Simulation summary

Within DFT-PBEsol, the H_i× defect in B1 Rh2 Ru1 Sc1 (P4/mmm, No. 123) (pure-element reservoirs, 30-atom supercell) is found to have a defect formation energy of -0.67 eV. The V_Sb× defect in Ge1 S7 Sb4 (P21/m, No. 11) (Wyckoff position 2e at (0.56, 0.25, 0.61), Sb-rich limit) was studied in r2SCAN+rVV10 (remark: ends as S on Sb's site beside a vacancy of S), where its defect formation energy equals 2.07 eV. Within DFT-PBEsol, the Nb_Mo× defect in Mo2 Nb1 Si8 W1 (I4/mmm, No. 139) (pure-element reservoirs, 24-atom supercell) is found to have a defect formation energy of 0.15 eV. The V_Hf× defect in m-hafnium oxide (Hf-rich) was studied in DFT-r2SCAN, where its defect formation energy equals 15.47 eV. The V_O× defect in α-niobium dioxide (I41/a, No. 88) (Wyckoff position 16f (0.13, 0.01, 0.26), in the O-rich limit) was studied in DFT-r2SCAN, where its defect formation energy equals 6.11 eV. Within DFT-r2SCAN, a neutral H interstitial in Ta5TiC5Si (Cm) (36-atom cell, from the pure elements) is found to have a defect formation energy of 0.42 eV. Within r2SCAN+rVV10, the Te_i× defect in Bi2 Ge1 Sb2 Te7 (P-3m1, No. 164) (pure-element reservoirs, 36-atom supercell) (remark: doubtful) is found to have a defect formation energy of 1.61 eV. Within DFT-r2SCAN, the V_Fe× defect in Fe1 Ge3 Ir4 Y2 (P-4m2, No. 115) (Fe-rich) is found to have a defect formation energy of 0.96 eV. The V_Mg× defect (site 1 of 3) in La1 Mg9 Y2 (C2/m, No. 12) (pure-element reservoirs, 36-atom supercell) was studied in optB88-vdW (remark: doubtful: it includes the strain energy of another functional's geometry), where its defect formation energy equals 1.30 eV. Within r2SCAN+rVV10, the V_Si× defect in Ag4 Ba4 Si2 Te9 (Pbam, No. 55) (Si-rich) is found to have a defect formation energy of 1.88 eV. Within MACE-MPA-0 (machine-learned potential), the In_Sc× defect in In3 Pd2 Sc3 (P-62m, No. 189) (pure-element reservoirs, 24-atom supercell) is found to have a defect formation energy of 1.24 eV. Within DFT-PBEsol, a neutral Sb vacancy in Ba4SbTe2Br (I4/mmm) (40-atom cell, from the pure elements) (remark: doubtful) is found to have a defect formation energy of 2.90 eV.